Computed values

compound & space group & theory & remark & result \\
\hline
ZnCoB & Cmcm & r2SCAN & - & unit cell volume 117.1 Å³; number of atoms in the cell 12 \\
Ca3Y3As2PS3 & Cm & r²SCAN+rVV10 & - & cell volume (Z = 2) 568.4 Å³; volume per atom 23.68 Å³ \\
Co4Rh & Immm & MACE-MPA-0 (machine-learned potential) & - & volume of the conventional unit cell 117.9 Å³; number of formula units Z 2; volume per atom 11.79 Å³ \\
VNb2S4 & C2/m & r2SCAN & - & unit cell volume 243.2 Å³; number of formula units Z 2; volume per atom 17.37 Å³ \\
VSiTe & P4/nmm & rVV10 & - & cell volume V 118.4 Å³; number of formula units Z 2 \\
rock salt TiN & - & PW91 & - & unit cell volume (8 atoms) 77.03 Å³ \\
PtRu5 & P-62m & LDA & - & unit cell volume 79.67 Å³; number of atoms in the cell 6 \\
MnFeGa & I4mm & PBEsol & - & cell volume V 67.69 Å³; number of formula units Z 2 \\
Be3InPBi2 & P-6m2 & r2SCAN & - & conventional cell volume (7 atoms) 153.3 Å³; volume per atom 21.90 Å³ \\
Zn5SeS4 & I-4m2 & HSE06+D3 & - & unit cell volume 396.2 Å³; number of formula units Z 2 \\
Ca2GeO4 & Pnma & r²SCAN+U & - & unit-cell volume 404.3 Å³; number of formula units Z 4 \\
TlCuTe & P-6m2 & r²SCAN+rVV10 & - & cell volume (3 atoms) 81.96 Å³ \\
rock salt NiO & - & LDA & not the ground state; doubtful & unit cell volume 66.33 Å³; number of atoms in the cell 8 \\
In4ScLa3 & P4/mmm & r2SCAN & - & unit cell volume (Z = 1) 229.1 Å³ \\
B6N5P & Pmm2 & MS0 & - & unit cell volume (Z = 1) 80.99 Å³; volume per atom 6.749 Å³ \\
CsK2Rb2F5 & C2/m & PBEsol+D3(BJ) & - & volume of the unit cell 404.1 Å³; number of formula units Z 2 \\